formula & symmetry & method & result \\
\hline
monoclinic Cu3(SeO3)2Cl2 & C2/m & r²SCAN+U+rVV10 & volume of the conventional unit cell (26 atoms) 388.7 Å³ \\
perovskite LaWN3 & - & DFT-r2SCAN & unit cell volume (hexagonal axes, 30 atoms) 389.1 Å³ \\
orthorhombic ordered Ge0.125Si0.875 & Pmm2 & GFN1-xTB (tight binding) & conventional cell volume 178.2 Å³; number of atoms in the cell 8 \\
rhombohedral Ba4N2FI & R-3m & r²SCAN-L & cell volume V (hexagonal axes) 647.8 Å³; number of formula units Z 3; volume per atom 26.99 Å³ \\
gamma-CuI & F-43m & MACE-MPA-0 (machine-learned potential) & volume of the conventional unit cell 225.3 Å³; number of atoms in the cell 8 \\
orthorhombic Hf2Co2Zn & Immm & DFT-PBEsol & volume of the conventional unit cell 149.7 Å³; number of formula units Z 2; volume per atom 14.97 Å³ \\
CsCl-type RuAl & - & AM05 & unit-cell volume (2 atoms) 26.31 Å³; volume per atom 13.15 Å³ \\
cubic Ta2WMo & F-43m & AM05 & unit cell volume 262.1 Å³; number of formula units Z 4; volume per atom 16.38 Å³ \\